When Hf2N2Te [#164] is calculated with r2SCAN+rVV10, the volume of the unit cell is 81.05 Å³ and the number of atoms in the cell is 5.

We ran PBE+D3(BJ) on Ta3NbS4Se4 [#156] and found that its cell volume is 241.3 Å³ and its number of atoms in the cell is 12.

When MnSnN2 [I-42d] is calculated with PET-OMat-S (machine-learned potential) (remark: not the ground state), the unit-cell volume is 232.4 Å³, the number of atoms in the cell is 16 and the volume per atom is 14.53 Å³.

We ran r2SCANh on In2Ga3N5 [#119] and found that its volume of the unit cell is 256.7 Å³ and its number of formula units Z is 2.

When CrRuTe3 [P21/m] is calculated with r2SCAN+rVV10, the volume of the unit cell is 1862 Å³, the number of formula units Z is 16 and the volume per atom is 23.27 Å³.

When copper aluminum ditelluride (CuAlTe2) [#156] is calculated with PET-OMat-S (machine-learned potential), the cell volume V (Z = 1) is 112.7 Å³.

We ran rev-vdW-DF2 on matlockite-type barium hydride chloride and found that its unit cell volume is 136.9 Å³ and its number of formula units Z is 2.

When TiGe3O8 [#12] is calculated with PBE, the unit cell volume is 240.5 Å³, the number of atoms in the cell is 24 and the volume per atom is 10.02 Å³.

We ran r2SCAN on TaMoPd2 [#65] and found that its cell volume is 124.0 Å³ and its number of formula units Z is 2.

When Mg4Pt2PdIn [#12] is calculated with r2SCAN, the unit-cell volume is 268.0 Å³ and the number of formula units Z is 2.

When La2Pt6As [C2/m] is calculated with r2SCAN, the conventional cell volume is 345.4 Å³, the number of atoms in the cell is 18 and the volume per atom is 19.19 Å³.

When Pb2MgSnS4 [#166] is calculated with HSE06, the volume of the unit cell (hexagonal axes, 24 atoms) is 571.1 Å³.

We ran r2SCAN+rVV10 on LiZn8Be6AlS16 [P1] and found that its cell volume (Z = 1) is 553.6 Å³.

When Ba2Zn(P3O9)2(O2)5 [#15] is calculated with r2SCAN, the volume of the conventional unit cell (Z = 4) is 2634 Å³.

When CdSb2 [#96] is calculated with HSE06, the unit cell volume (24 atoms) is 863.5 Å³.

We ran r2SCAN on SrAgIn4 [#63] and found that its unit cell volume is 621.6 Å³, its number of formula units Z is 4 and its volume per atom is 25.90 Å³.